Formula, Space group, Method, Result
InAgIrMg, "F4̄3m, no. 216", MACE-MPA-0 (machine-learned potential), unit-cell volume 277.9 Å³; number of formula units Z 4
Pt₆IrMn, "C2/m, no. 12", r2SCAN, unit cell volume (Z = 2) 240.0 Å³
Al₃Mn₄Ti₂, "I4/mmm, no. 139", r2SCAN, unit cell volume 264.8 Å³; number of atoms in the cell 18
Al₂Ag₃Au₃, "P6̄2m, no. 189", PBEsol, unit-cell volume (8 atoms) 131.9 Å³
Pd₄Te₃Se₅, "P3m1, no. 156", HSE06, volume of the unit cell 258.0 Å³; number of formula units Z 1; volume per atom 21.50 Å³
AgCs₂F₅, "P4/mmm, no. 123", HSE06, unit-cell volume 186.9 Å³; number of formula units Z 1
rock-salt zirconium mononitride, "Fm3̄m, no. 225", LDA, volume of the conventional unit cell 93.20 Å³; number of atoms in the cell 8
V₂ScO₆, "Cm, no. 8", r2SCAN+U, cell volume V 240.5 Å³; number of formula units Z 2
Cu₂ScMg, "Fm3̄m, no. 225", PET-OMat-S (machine-learned potential), cell volume 260.6 Å³; number of formula units Z 4
ordered Sr₂LaAl₀.₅In₀.₅O, "I4/mmm, no. 139", PBEsol, unit cell volume 521.1 Å³; number of atoms in the cell 20
NbVNi12In2, I4/mmm, MACE-MPA-0 (machine-learned potential), volume of the unit cell (32 atoms) 397.4 Å³
AlIn₂PSb₂, "Imm2, no. 44", SevenNet-0+D3(BJ) (machine-learned potential), volume of the unit cell 352.8 Å³; number of atoms in the cell 12